Computed values

Calculations on KCuO (Cmcm, no. 63) with MACE-MPA-0 (machine-learned potential) yield a cell volume V of 264.9 Å³ and a number of formula units Z of 4.
With r2SCAN+U, we obtain for bartelkeite (PbFeGe₃O₇(OH)₂·H₂O) a volume of the conventional unit cell of 403.2 Å³ and a number of atoms in the cell of 38.
Calculations on BaSrNBr (P2/m, no. 10) with LDA yield a cell volume (Z = 2) of 203.7 Å³.
With r2SCAN, we obtain for Ac₂Al₉ (I4/mmm, no. 139) a volume of the conventional unit cell (88 atoms) of 1922 Å³.
Calculations on K2AuBr7 (I4/mmm) with r2SCAN+rVV10 yield a volume of the unit cell of 692.6 Å³ and a number of formula units Z of 2.
With PBEsol, we obtain for MgPt₈ (I4/mmm, no. 139) a conventional cell volume of 269.5 Å³ and a number of formula units Z of 2.
With PBEsol, we obtain for Hf₄FeAl₂O (P3̄m1, no. 164) a volume of the conventional unit cell of 131.1 Å³, a number of atoms in the cell of 8 and a volume per atom of 16.39 Å³.
With optB88-vdW, we obtain for Ca₃BiClBr₂ (P4/mmm, no. 123) a volume of the unit cell of 225.6 Å³ and a number of atoms in the cell of 7.
With MACE-MPA-0 (machine-learned potential), we obtain for WMo₂NbC₄ (Imm2, no. 44) a cell volume of 340.3 Å³ and a number of formula units Z of 4.
Calculations on Co₂Ni₂SnGe (P3m1, no. 156) with SevenNet-l3i5 (machine-learned potential) yield a volume of the unit cell of 77.07 Å³, a number of formula units Z of 1 and a volume per atom of 12.85 Å³.
Calculations on SnSi₃C₄ (P3m1, no. 156) with GFN1-xTB (tight binding) yield a unit-cell volume of 93.97 Å³, a number of formula units Z of 1 and a volume per atom of 11.75 Å³.
Calculations on AgAu₂Cd₄ (R3̄m, no. 166) with r2SCAN yield a unit cell volume (hexagonal axes, Z = 3) of 428.8 Å³ and a volume per atom of 20.42 Å³.
Calculations on Hf₄W (I4/m, no. 87) with vdW-DF3-opt1 yield a volume of the conventional unit cell of 201.6 Å³ and a number of atoms in the cell of 10.
Calculations on Pd₁₀Au₂In₃Bi (Pmmm, no. 47) with PET-OMAD-S (machine-learned potential) yield a unit cell volume (Z = 1) of 259.3 Å³.
Calculations on ThCoSi (Immm, no. 71) with PBE yield a volume of the unit cell of 231.4 Å³, a number of atoms in the cell of 12 and a volume per atom of 19.28 Å³.
Calculations on YbVO4 (F-43m) with LDA yield a volume of the unit cell of 653.8 Å³ and a number of atoms in the cell of 24.
With r2SCAN, we obtain for NbCrSi (P-62m) a cell volume V of 132.0 Å³ and a number of atoms in the cell of 9.
With PBEsol, we obtain for rutile magnesium fluoride a volume of the conventional unit cell of 65.36 Å³ and a number of formula units Z of 2.
Calculations on Bi₃O₄Br (P2/c, no. 13) with r2SCAN+rVV10 yield a unit cell volume (Z = 2) of 307.2 Å³ and a volume per atom of 19.20 Å³.
Calculations on SrHf₃O₆F₂ (P2/c, no. 13) with r2SCAN+rVV10 yield a cell volume V of 340.6 Å³ and a number of atoms in the cell of 24.
With r2SCAN, we obtain for Cd₃BeS₂Se₂ (R3m, no. 160) a unit cell volume (hexagonal axes) of 579.0 Å³ and a number of atoms in the cell of 24.
With r2SCAN, we obtain for zinc-blende indium antimonide (F4̄3m, no. 216) a volume of the unit cell of 281.9 Å³ and a number of atoms in the cell of 8.
Calculations on Li₃Y₃TiTe₈ (R3̄m, no. 166) with r2SCAN+rVV10 yield a unit cell volume (hexagonal axes, 45 atoms) of 1312 Å³.
Calculations on SnGe₂SiO₈ (Immm, no. 71) with r2SCAN yield a volume of the conventional unit cell of 459.7 Å³, a number of atoms in the cell of 48 and a volume per atom of 9.578 Å³.
With r2SCAN, we obtain for GdAgCd10O8S4 (P1) a volume of the unit cell (24 atoms) of 405.6 Å³.
With PBEsol, we obtain for Ba₄YSbS₈ (Cmmm, no. 65) a unit-cell volume (28 atoms) of 782.2 Å³ and a volume per atom of 27.94 Å³.
Calculations on SrCaAg₂P₂ (P3̄m1, no. 164) with r2SCAN yield a unit-cell volume (6 atoms) of 132.4 Å³.
Calculations on Ag₈SF₆ (R3̄, no. 148) with PBEsol yield a unit cell volume (hexagonal axes) of 698.9 Å³ and a number of atoms in the cell of 45.
Calculations on ScInN₂ (R3̄m, no. 166) with PET-OMat-S (machine-learned potential) yield a cell volume (hexagonal axes) of 147.3 Å³ and a number of formula units Z of 3.
Calculations on BaSrZnP₂ (Cmc2₁, no. 36) with LDA yield a unit cell volume (20 atoms) of 508.0 Å³.
Calculations on vanadium monoxide (VO) (Pmmn, no. 59) with PBE yield a unit cell volume of 38.16 Å³ and a number of formula units Z of 2.
With r2SCAN, we obtain for rhodium(III) oxide (Rh₂O₃) (Ia3̄, no. 206) a cell volume (80 atoms) of 872.8 Å³ and a volume per atom of 10.91 Å³.